According to PBEsol+DMFT, rhombohedral Ta$_{2}$W$_{4}$Mo in R$\bar{3}$m, #166 has a γ of 6.685 mJ/(mol K²).
According to PBEsol+DMFT, PtNi5 in P-6m2 has a γ of 150.18 mJ/(mol K²).
At the PBEsol+DMFT level, tetragonal NbCoSe$_{2}$ in P$\bar{4}$m2, #115 shows a γ of 12.768 mJ/(mol K²).
At the r2SCAN+rVV10 level, Ca6Bi2AsP in P21/c shows a vibrational entropy at 50 K of 64 J/(mol K), a vibrational entropy at 100 K of 158 J/(mol K), a vibrational entropy at 200 K of 298 J/(mol K), a vibrational entropy at 298 K of 390 J/(mol K), a vibrational entropy at 600 K of 560 J/(mol K) and a vibrational entropy at 1000 K of 686 J/(mol K).
According to PBEsol+DMFT, monoclinic MnCoAs$_{4}$ in P2/m, #10 has a γ of 20.796 mJ/(mol K²).
At the DFT-r2SCAN level, trigonal La$_{2}$Cu$_{7}$Al$_{12}$ in P$\bar{3}$, #147 shows an E above hull of 62 meV atom⁻¹, an E$_{coh}$ of 4.05 eV/atom, a Fermi-level density of states of 0.31 per eV per atom, a bare Sommerfeld coefficient of 15.3 mJ/(mol K²) and a ρ$_{calc}$ of 4.98 g cm⁻³.
According to PBEsol+DMFT, CoPd3 in P4/nmm has a γ of 72.60 mJ/(mol K²).
According to DFT-r2SCAN, Y2FeGa in P4/mmm has an E above hull of 190 meV atom⁻¹, an E$_{coh}$ of 4.16 eV/atom, a Fermi-level density of states of 0.80 per eV per atom, a bare Sommerfeld coefficient of 7.56 mJ/(mol K²) and a ρ$_{calc}$ of 5.70 g cm⁻³.
According to DFT-r2SCAN, orthorhombic Au$_{2}$InSn$_{3}$ in Ibam, #72 has an E above hull of 107 meV atom⁻¹, an E$_{coh}$ of 3.21 eV/atom, a Fermi-level density of states of 0.41 per eV per atom, a bare Sommerfeld coefficient of 5.76 mJ/(mol K²), a ρ$_{calc}$ of 9.23 g cm⁻³ and a formation energy per atom including spin-orbit coupling of -0.053 eV/atom.
According to DFT-r2SCAN, cubic ScMgZn$_{4}$ in F$\bar{4}$3m, #216 has an E above hull of 37 meV atom⁻¹, an E$_{coh}$ of 2.20 eV/atom, a Fermi-level density of states of 0.33 per eV per atom, a bare Sommerfeld coefficient of 4.62 mJ/(mol K²) and a ρ$_{calc}$ of 5.61 g cm⁻³.
At the DFT-r2SCAN level, Ce2Ni5C3 in P4/mbm shows an E above hull of 0.0 meV atom⁻¹, an E$_{coh}$ of 5.71 eV/atom, a Fermi-level density of states of 0.72 per eV per atom, a bare Sommerfeld coefficient of 17.1 mJ/(mol K²) and a ρ$_{calc}$ of 7.57 g cm⁻³.
At the DFT-r2SCAN level, tetragonal Y$_{3}$Ir$_{2}$In in P4/mmm, #123 shows an E above hull of 32 meV atom⁻¹, an E$_{coh}$ of 5.63 eV/atom, a Fermi-level density of states of 0.44 per eV per atom, a bare Sommerfeld coefficient of 6.24 mJ/(mol K²), a ρ$_{calc}$ of 9.51 g cm⁻³ and a formation energy per atom including spin-orbit coupling of -0.780 eV/atom.
At the DFT-r2SCAN level, chalcopyrite CdSiAs$_{2}$ in I$\bar{4}$2d, #122 shows a mean coefficient of linear thermal expansion at T = 300 K of 5.484 ppm/K, a thermodynamic Grüneisen parameter γ$_{th}$ at 300 K of 0.718, a heat capacity C$_{p}$ at 300 K of 91.12 J/(mol K) and an entropy S at T = 298.15 K of 132.56 J/(mol K). When CdSiAs2 (I-42d) is measured, the standard entropy is 150.8 J/(mol K).
According to r2SCAN+rVV10, Zn2AuTe3 in Cc has an E above hull of 99 meV atom⁻¹, an E$_{coh}$ of 2.73 eV/atom, a Fermi-level density of states of 0.39 per eV per atom, a bare Sommerfeld coefficient of 5.52 mJ/(mol K²), a ρ$_{calc}$ of 6.91 g cm⁻³ and a formation energy per atom including spin-orbit coupling of -0.280 eV/atom.
At the DFT-r2SCAN level, trigonal MgZn$_{2}$F$_{6}$ in P$\bar{3}$1m, #162 shows a heat capacity at 50 K and constant volume of 27.0 J/(mol K), a heat capacity at 100 K and constant volume of 83.7 J/(mol K), a heat capacity at 200 K and constant volume of 160.2 J/(mol K), a heat capacity at 298 K and constant volume of 190.8 J/(mol K), a heat capacity at 600 K and constant volume of 215.1 J/(mol K) and a heat capacity at 1000 K and constant volume of 221.4 J/(mol K).
According to DFT-r2SCAN, Ca2RhC2 in P-3m1 has an E above hull of 0.0 meV atom⁻¹, an E$_{coh}$ of 5.33 eV/atom, a Fermi-level density of states of 0.37 per eV per atom, a bare Sommerfeld coefficient of 4.35 mJ/(mol K²) and a ρ$_{calc}$ of 3.77 g cm⁻³.
At the DFT-r2SCAN level, orthorhombic Mo$_{2}$Fe$_{3}$B$_{2}$ in Cmmm, #65 shows an E above hull of 58 meV atom⁻¹, an E$_{coh}$ of 5.64 eV/atom, a Fermi-level density of states of 0.43 per eV per atom, a bare Sommerfeld coefficient of 7.14 mJ/(mol K²) and a ρ$_{calc}$ of 8.15 g cm⁻³.
According to DFT-r2SCAN, triclinic AgCuF$_{3}$ in P$\bar{1}$, #2 has a heat capacity at 50 K and constant volume of 36.0 J/(mol K), a heat capacity at 100 K and constant volume of 69.0 J/(mol K), a heat capacity at 200 K and constant volume of 100.0 J/(mol K), a heat capacity at 298 K and constant volume of 111.5 J/(mol K), a heat capacity at 600 K and constant volume of 121.0 J/(mol K) and a heat capacity at 1000 K and constant volume of 123.5 J/(mol K).
At the DFT-r2SCAN level, Pd3In in Pmmn shows an E above hull of 14 meV atom⁻¹, an E$_{coh}$ of 4.16 eV/atom, a Fermi-level density of states of 0.33 per eV per atom, a bare Sommerfeld coefficient of 3.16 mJ/(mol K²) and a ρ$_{calc}$ of 11.27 g cm⁻³.
According to a learned potential, quasi-harmonic to first order, at constant pressure, without any electrons' part, on a structure that the potential relaxed and DFT didn't, cubic TiNi in Fd$\bar{3}$m, #227 has a C$_{p}$ at 300 K (MLIP) of 46.6 J/(mol K). As measured, TiNi (phase not stated) has a heat capacity of 48.2 J/(mol K) (approximate value).
At the r2SCAN+rVV10 level, AgCoTe2 in R-3m shows an E above hull of 134 meV atom⁻¹, an E$_{coh}$ of 3.30 eV/atom, a Fermi-level density of states of 0.38 per eV per atom, a bare Sommerfeld coefficient of 3.56 mJ/(mol K²), a ρ$_{calc}$ of 7.18 g cm⁻³ and a formation energy per atom including spin-orbit coupling of -0.005 eV/atom.
According to PBEsol+DMFT, tetragonal Ti$_{2}$Sn in I4/mmm, #139 (lattice fixed to that of Hf$_{2}$Sn) has a γ of 12.153 mJ/(mol K²).
According to DFT-r2SCAN, hexagonal NbVGaC in P$\bar{6}$m2, #187 has an E above hull of 31 meV atom⁻¹, an E$_{coh}$ of 5.95 eV/atom, a Fermi-level density of states of 0.46 per eV per atom, a bare Sommerfeld coefficient of 4.36 mJ/(mol K²) and a ρ$_{calc}$ of 7.11 g cm⁻³.
At the r2SCAN, harmonic, at constant volume level, Fe7Ga4Al20 in Pm-3 shows a C$_{v}$ (r2SCAN, harmonic, T = 298 K) of 670 J/(mol K).
According to r2SCAN+U, Ba2CoInO5 in P21 has a vibrational entropy at 50 K of 24.3 J/(mol K), a vibrational entropy at 100 K of 73.8 J/(mol K), a vibrational entropy at 200 K of 165.6 J/(mol K), a vibrational entropy at 298 K of 236.7 J/(mol K), a vibrational entropy at 600 K of 379.8 J/(mol K) and a vibrational entropy at 1000 K of 491.4 J/(mol K).
According to DFT-r2SCAN, monoclinic LaY$_{3}$S$_{6}$ in P2$_{1}$/m, #11 has a vibrational entropy at 50 K of 26 J/(mol K), a vibrational entropy at 100 K of 93 J/(mol K), a vibrational entropy at 200 K of 217 J/(mol K), a vibrational entropy at 298 K of 305 J/(mol K), a vibrational entropy at 600 K of 472 J/(mol K) and a vibrational entropy at 1000 K of 598 J/(mol K).
According to r2SCAN, harmonic, at constant volume, α-NbO$_{2}$ has a C$_{v}$ (r2SCAN, harmonic, T = 298 K) of 57.3 J/(mol K). Experimentally, NbO2 (I41/a) has a heat capacity of 57.5 J/(mol K) (298 K).
At the PBEsol+DMFT level, tetragonal TaRu$_{2}$In in P4/mmm, #123 shows a γ of 3.068 mJ/(mol K²).
According to r2SCAN+rVV10, Cs2Ni3S4 in P63/mmc has a heat capacity at 50 K and constant volume of 66.6 J/(mol K), a heat capacity at 100 K and constant volume of 122.4 J/(mol K), a heat capacity at 200 K and constant volume of 182.7 J/(mol K), a heat capacity at 298 K and constant volume of 203.4 J/(mol K), a heat capacity at 600 K and constant volume of 218.7 J/(mol K) and a heat capacity at 1000 K and constant volume of 222.3 J/(mol K).
According to DFT-r2SCAN, tetragonal BaRhZnIn$_{2}$ in P4/mmm, #123 has an E above hull of 104 meV atom⁻¹, an E$_{coh}$ of 3.22 eV/atom, a Fermi-level density of states of 0.67 per eV per atom, a bare Sommerfeld coefficient of 7.90 mJ/(mol K²) and a ρ$_{calc}$ of 6.78 g cm⁻³.
At the r2SCAN+rVV10 level, monoclinic InF$_{4}$ in C2/m, #12 shows a heat capacity at 50 K and constant volume of 31.5 J/(mol K), a heat capacity at 100 K and constant volume of 58.5 J/(mol K), a heat capacity at 200 K and constant volume of 90.5 J/(mol K), a heat capacity at 298 K and constant volume of 105.0 J/(mol K), a heat capacity at 600 K and constant volume of 118.5 J/(mol K) and a heat capacity at 1000 K and constant volume of 122.5 J/(mol K).
According to DFT-r2SCAN, orthorhombic Y$_{2}$Mg$_{3}$Co$_{2}$ in Cmmm, #65 has an E above hull of 28 meV atom⁻¹, an E$_{coh}$ of 3.35 eV/atom, a Fermi-level density of states of 0.42 per eV per atom, a bare Sommerfeld coefficient of 6.86 mJ/(mol K²) and a ρ$_{calc}$ of 3.93 g cm⁻³.